Ra2BiFeO6 [Fm-3m]
functional: r²SCAN+U
ρ: 9.20 g/cc
formation energy ΔEcp relative to the most competing phases: -8 meV atom⁻¹

SrBiS2F [P4/nmm], sheet, 2 layers
functional: MACE-MPA-0+D3(BJ) (machine-learned potential)
cleavage energy Ecl: 0.80 J m⁻²